DFT results

We ran r2SCAN+rVV10 with HSE06 band edges on Cmcm ZrSi2(010) on I-43d Bi4Ge3O12(100) (remark: this method failed a lab check: a barrier's change between two metals on one substrate) and found that its p-SBH is 2.82 eV. When a-LuScO$_{3}$ on GaN is calculated with r2SCAN with hybrid band edges (remark: a learned potential made the glass), the valence-band offset ΔE$_{v}$ (hole barrier) is 0.90 eV. When the a-HfO$_{2}$–crystalline W$_{3}$Mo interface is calculated with r2SCAN with HSE06 band edges (remark: a learned potential made the glass; doubtful), the p-SBH is 3.966 eV. When the a-HfO$_{2}$–crystalline Ti interface is calculated with r2SCAN with HSE06 band edges (remark: a learned potential made the glass; doubtful), the p-SBH is 4.371 eV. We ran r2SCAN with HSE06 band edges on the a-HfO$_{2}$–La$_{3}$Al interface (remark: a learned potential made the glass; doubtful) and found that its p-SBH is 4.54 eV. When Pt3Mo on amorphous Al2O3 is calculated with r2SCAN with HSE06 band edges (remark: a learned potential made the glass; doubtful), the p-SBH is 3.399 eV. We ran r2SCAN with HSE06 band edges on the a-SiO$_{2}$–BeTa interface (remark: a learned potential made the glass; doubtful) and found that its p-SBH is 5.224 eV. When the a-Al$_{2}$O$_{3}$–largely disordered BeRe interface, with 4.5 interfacial O atoms per nm² is calculated with r2SCAN with HSE06 band edges (remark: a learned potential made the glass; doubtful), the p-SBH is 4.072 eV. When the a-SiO$_{2}$–Y$_{3}$Co interface is calculated with r2SCAN with HSE06 band edges (remark: a learned potential made the glass; doubtful), the p-SBH is 6.03 eV. We ran r2SCAN+rVV10 with HSE06 band edges on the Co$_{2}$FeGa(100) (Fm$\bar{3}$m)/PbBrF(001) (P4/nmm) interface (remark: this method failed a lab check: a barrier's change between two metals on one substrate) and found that its p-SBH is 3.07 eV.